Q: What does r2SCAN meta-GGA give for the 155Gd Mössbauer parameters of Gd$_{3}$NCl$_{6}$ (space group #2)?
A: The mean isomer shift against a source in SmPd3 is 0.58 mm/s.

Task: estimate the r2SCAN meta-GGA result for the 155Gd Mössbauer parameters of Gd$_{2}$GeO$_{5}$ (space group #62).
Answer: mean isomer shift against a source in SmPd3 0.53 mm/s